First-principles data

With r²SCAN, we obtain for TlBiS2 [R-3m] a volume of the unit cell (hexagonal axes) of 326.6 Å³ and a number of formula units Z of 3.
Calculations on VSI [Pnma] with r2SCAN+rVV10 yield a unit cell volume (Z = 4) of 307.1 Å³.
With WC, we obtain for Ti2NbIn [P4/mmm] a cell volume V (Z = 1) of 71.02 Å³ and a volume per atom of 17.75 Å³.
With rev-vdW-DF2, we obtain for In3Ag2Co2Sb3 [P3m1] a unit cell volume (Z = 1) of 221.2 Å³.
With r2SCAN+rVV10, we obtain for PbSnS3 [Pnma] a unit cell volume (20 atoms) of 470.6 Å³ and a volume per atom of 23.53 Å³.
Calculations on Ta2Nb3P5 [P-6m2] with PET-OMat-S (machine-learned potential) yield a cell volume V of 161.0 Å³ and a number of formula units Z of 1.
With rev-vdW-DF2, we obtain for InGa3S4 [Cm] a volume of the unit cell of 368.0 Å³ and a number of formula units Z of 2.
With r2SCAN+SOC, we obtain for Ti2InC [P63/mmc] a unit cell volume of 120.0 Å³ and a number of atoms in the cell of 8.